CsCo(SeO$_{4}$)$_{2}$ in P$\bar{1}$, no. 2 by r2SCAN+U => electrons per atom (filled shells, Cs 5p) 6.0, band centre from the valence band top (filled shells, Cs 5p) -5.23 eV, electrons per atom (filled shells, Co 3d) 6.7, band centre from the valence band top (filled shells, Co 3d) -4.61 eV, electrons per atom (filled shells, Se 4p) 1.4, band centre from the valence band top (filled shells, Se 4p) -5.23 eV
Ca$_{6}$Au$_{5}$ intermetallic in Immm, no. 71 by r2SCAN => bulk modulus 47 GPa
CrMo2Te6 in C2/m by r2SCAN+rVV10 => calculated band gap with spin-orbit coupling 0.00 eV
GaSbTe in Pnma, no. 62 by HSE06 => calculated band gap 0.66 eV
2H-tungsten ditelluride, W vacancy (VW) by r2SCAN+rVV10 with HSE06 band edges => transition level above valence band (-1/-2) 1.04 eV, transition level below conduction band (-1/-2) 0.20 eV
Zn$_{3}$STe$_{2}$ in P1, no. 1 by WC => calculated band gap 0.43 eV
AcMgGeCl in R-3m by r2SCAN+rVV10 => calculated least direct gap 1.39 eV, calculated band gap with spin-orbit coupling 1.17 eV
a-Fe$_{70}$P$_{17}$C$_{7}$B$_{6}$ by r2SCAN (remark: a learned potential made the glass) => density 6.96 g/cm³
SrCuAgSi2 in I-4m2 by r2SCAN => interband ε2 (3 eV) 11, interband ε2 (5 eV) 6.3
Rh$_{2}$PdZn$_{3}$ intermetallic in Cmmm, no. 65 by r2SCAN => reflectance (450 nm) 52 %, reflectance (550 nm) 53 %, reflectance (633 nm) 54 %, reflectance (650 nm) 54 %
rubidium sodium neptunium oxide (Rb$_{2}$NaNp$_{3}$O$_{12}$) in R$\bar{3}$m, no. 166 by r2SCAN => field gradient Vzz (Rb) 0.95 ×10²¹ V/m², field gradient's asymmetry (Rb) 0.00, quadrupole coupling size (Rb) 3.08 MHz, highest NQR line (Rb) 1.54 MHz, field gradient Vzz (Na) 1.06 ×10²¹ V/m², field gradient's asymmetry (Na) 0.00
VW$_{2}$Si$_{3}$C$_{6}$ in P3m1, no. 156 by PBEsol+DMFT => largest lasting moment of a d shell in the paramagnet 0.128 μB, largest instantaneous moment of a d shell 1.703 μB, mass enhancement of the quasiparticles 1.056
Mo (molybdenum) in Fddd, no. 70 by rev-vdW-DF2 => density of states within about 0.2 eV of the Fermi level 0.753 states/eV per atom, mean Fermi velocity 5.073 10⁵ m/s
Ti$_{2}$MoAu$_{2}$ intermetallic in Cmmm, no. 65 by r2SCAN => states at the Fermi level per eV per atom of its element (Ti 3d) 0.72, states at the Fermi level per eV per atom of its element (Mo 4d) 0.69, states at the Fermi level per eV per atom of its element (Au 5d) 0.056
CoPtGeSi in Pmc2$_{1}$, no. 26, +5.4% shear strain between [001] and [100] by LAK => density of states within about 0.2 eV of the Fermi level 0.182 states/eV per atom
Ta3PdCu in I4mm, (103) surface, ending in half a plane of Ta over Cu and, on the other side, ending in half a plane of Ta over Ta, Ta and Pd by r2SCAN => mean surface energy 2.65 J/m², mean tensile surface stress averaged over directions 2.1 N/m
LaRhIn intermetallic in P$\bar{6}$2m, no. 189 by r2SCAN => mean interband ε2 from 800 to 2500 nm 39
MgPd$_{14}$In intermetallic in P4/mmm, no. 123 by r2SCAN => electrons per atom (filled shells, Pd 4d) 9.3, band centre from the Fermi level (filled shells, Pd 4d) -2.49 eV, electrons per atom (filled shells, In 5s) 1.1, band centre from the Fermi level (filled shells, In 5s) -6.49 eV, electrons per atom (filled shells, In 5p) 2.0, band centre from the Fermi level (filled shells, In 5p) -3.78 eV
Ca4Au3Si in Pmm2 by r2SCAN => wavelength (dip in reflectance) 460 nm, reflectance (dip in reflectance) 35 %
lanthanum silver zinc arsenide (LaAgZnAs$_{2}$) in P3m1, no. 156 by r2SCAN => gap slope with pressure 31.9 meV/GPa, calculated gap slope with log volume -2.36 eV, calculated least direct gap slope with log volume -2.36 eV, hydrostatic bulk modulus 74.0 GPa
Ba$_{2}$Mn(OH)$_{6}$ in P2$_{1}$/c, no. 14 by r2SCAN+U => rms displacement along one axis at 298 K (Ba) 0.108 Å, rms displacement along one axis at 298 K (Mn) 0.106 Å, rms displacement along one axis at 298 K (O) 0.125 Å, rms displacement along one axis at 298 K (H) 0.178 Å
strontium tin telluride (SrSn$_{3}$Te$_{4}$) in Cmmm, no. 65 by r2SCAN+rVV10 => calculated least direct gap 0.37 eV, calculated band gap with spin-orbit coupling 0.10 eV
YAl2 in P6/mmm by r2SCAN => volume 21.0 Å³ per atom
non-crystalline 57.5TiO$_{2}$–27.6SiO$_{2}$–7.5La$_{2}$O$_{3}$–7.5Nb$_{2}$O$_{5}$ (mol%) by r2SCAN+rVV10 (remark: a learned potential made the glass) => Cahill-Pohl minimum thermal conductivity at 300 K 1.0 W/(m K), Cahill-Pohl minimum thermal conductivity at high temperature 1.2 W/(m K), longitudinal speed of sound 5.63 km/s, transverse speed of sound 2.92 km/s